DFT results

compound	space group	case	theory	remark	result	expt.
ordered KBr0.2Cl0.8	#166	-	r2SCAN+rVV10	-	electron mass (in the ab plane) 0.44 m_e; electron mass (along c) 0.43 m_e	-
Mn1 Ru1 Ti2	#225	-	DFT-r2SCAN	-	volume 14.0 Å³ per atom	-
Al1 Au3 Sr2 Zn4	#115	-	DFT-r2SCAN	-	formation energy -0.50 eV per atom	-
C10H10O6	#15	-	r2SCAN+rVV10	-	formation energy -0.48 eV per atom	-
EuCd2I6	R-3m	-	r2SCAN+rVV10	-	magnetisation 0.24 T	-
Ir2 Sc1 Sn2	#59	-	DFT-r2SCAN	-	elastic constant (C44) 60.4 GPa; elastic constant (C55) 75.9 GPa; elastic constant (C66) 74.5 GPa	-
Cr2 O5 V1	#141	300 K	r2SCAN+U	-	lattice thermal conductivity within one 100 nm grain (a) 13 W/(m K); lattice thermal conductivity within one 100 nm grain (b) 13 W/(m K); lattice thermal conductivity within one 100 nm grain (c) 4.3 W/(m K)	-
C4H6AgN3	#122	-	DFT-r2SCAN	signs depend on the cell's orientation	second-harmonic coefficient (d14) -0.47 pm/V	-
Mg4CdS5	I-4m2	at 600 K	DFT-r2SCAN	-	lattice thermal conductivity 5.4 W/(m K); isotopically pure lattice thermal conductivity 5.5 W/(m K); lattice thermal conductivity in 100 nm grains 3.8 W/(m K); lattice thermal diffusivity 3.1 mm²/s; isochoric heat capacity 1.73 MJ/(m³ K); heat capacity weighted anharmonic linewidth percent of frequency 2.5	-
LaNi2GaN	Cmcm	-	DFT-r2SCAN	-	permittivity at 633 nm (ε1) -4.6; permittivity at 633 nm (ε2) 18	-
Bi2 Fe1 O6 Sn1	#14	-	r2SCAN+U	-	calculated least direct gap 2.67 eV; calculated band gap with spin-orbit coupling 2.10 eV	-
TiAl3 (112) (I4/mmm)/Ga2O3 (01-12) (R-3c)	-	-	r2SCAN+rVV10	this method failed a lab check: work of separation	work of separation 2.14 J/m²	-
LiTeO2Cl	P21/m	-	r2SCAN with spin–orbit coupling	-	valence spin splitting 0.00 meV; valence spin splitting coefficient α 0.00 eV Å; conduction spin splitting 0.00 meV; conduction spin splitting coefficient α 0.00 eV Å	-
Al1 Pt2 Rh1 Sn2 Y3	#38	-	DFT-r2SCAN	-	interband ε2 (0.5 eV) 23; interband ε2 (0.75 eV) 12; interband ε2 (1 eV) 15; interband ε2 (1.25 eV) 18; interband ε2 (1.5 eV) 18; interband ε2 (2 eV) 18	-
Cu1 S5 Y6	#12	-	DFT-r2SCAN	-	width of hyperbolic range 0.00 eV; mean interband ε2 from 800 to 2500 nm 31	-
Er3 K4 O8 Sc1	#166	Sc-site Zr	r2SCAN with HSE06 band edges	further charges may be stable	zero phonon line (hole capture at charge 0) 4.63 eV; relaxation energy (hole capture at charge 0) 1.10 eV; mean phonon energy (hole capture at charge 0) 62 meV; lower bound on the Huang Rhys factor (hole capture at charge 0) 17.8; classical barrier to nonradiative capture (hole capture at charge 0) 2.86 eV; emission peak if radiative (hole capture at charge 0) 3.54 eV	-
CdInIBr4	C2/m	-	r2SCAN+rVV10	-	field gradient Vzz (I) -43.6 ×10²¹ V/m²; field gradient's asymmetry (I) 0.40; quadrupole coupling size (I) 726 MHz; highest NQR line (I) 211 MHz	-
Ca3HfRh4	P4/mmm	-	DFT-r2SCAN	-	mean interband ε2 from 800 to 2500 nm 38	-
yellow thallous iodide	-	(111) face, I termination above Tl, from the bulk band edges	r2SCAN+rVV10	-	surface ionization energy 5.75 eV	TlI (Cmcm): surface ionisation energy = 5.6 eV (photoelectric emission)
Ni2RuGa3	P4/mmm	-	DFT-r2SCAN	-	electrons per atom (filled shells, Ga 4p) 2.3; band centre from the Fermi level (filled shells, Ga 4p) -4.64 eV	-
Pd4Ag3Au	I4/mmm	-	DFT-r2SCAN	-	states at the Fermi level per eV per atom of its element (Pd 4d) 0.50; states at the Fermi level per eV per atom of its element (Ag 4d) 0.071; states at the Fermi level per eV per atom of its element (Au 5d) 0.12	-
In4 Rh2 Zr5	#55	-	DFT-r2SCAN	-	shear modulus 59.5 GPa; Young's modulus 153 GPa; Poisson ratio 0.29; density 8.23 g/cm³; hydrostatic bulk modulus 118 GPa; universal anisotropy index 0.14	-
Ca1 Ge1 Mg1	#62	Mg monovacancy, in the growth environment that most promotes this defect	r2SCAN with HSE06 band edges	-	formation energy with Fermi level at valence band top (charge 0) 1.14 eV; formation energy with Fermi level at valence band top (charge -1) 1.15 eV; formation energy with Fermi level at valence band top (charge -2) 1.17 eV	-
B6 Co4 O13	#217	-	r2SCAN+U	-	highest phonon frequency 1175 cm-1; highest longitudinal phonon frequency at gamma 1153 cm-1; mean phonon frequency 591 cm-1; Debye temperature of the mean phonon frequency 1134 K; widest phonon gap 0 cm-1; zero point energy 110.0 meV/atom	-
LaAs2	I41/amd	-	DFT-r2SCAN	-	interband ε2 (0.5 eV) 47; interband ε2 (0.75 eV) 23; interband ε2 (1 eV) 19; interband ε2 (1.25 eV) 19; interband ε2 (1.5 eV) 13; interband ε2 (2 eV) 10	-
Br8 K1 Np1 Sr2	#10	-	r2SCAN+rVV10 shifted to the HSE06 gap	-	refractive index at long wavelengths 1.69; electronic permittivity 2.86; refractive index at 589 nm 1.72; birefringence at long wavelengths 0.026; birefringence at 589 nm 0.030; Abbe number 39	-
Se4 Ta1 W1	#35	-	MN12-L	-	density of states within about 0.2 eV of the Fermi level 0.452 states/eV per atom	-
Ge1 Ru2 Zn6	#12	-	DFT-r2SCAN	-	quadrupole coupling size (Ge) 99.6 MHz; highest NQR line (Ge) 16.4 MHz	-
B4 Ni1 O10 Y2	#14	-	r2SCAN+U	-	magnetisation 0.15 T	-
Ba1 Ga1 La1 S4	#11	-	DFT-HSE06	-	electronic permittivity 5.13; refractive index 2.27; birefringence 0.086; reflectance below the gap 0.150; electronic polarisability 24.8 Å³ per formula unit	-
Cr1 Hf2 Mn1	#225	-3% uniaxial strain parallel to [111]	DFT-PBEsol	-	magnetic moment 0.62 μB per atom	-
yttrium(III) phosphate	#180	-	LAK	doubtful: it includes the strain energy of another functional's geometry	formation energy -3.10 eV per atom	-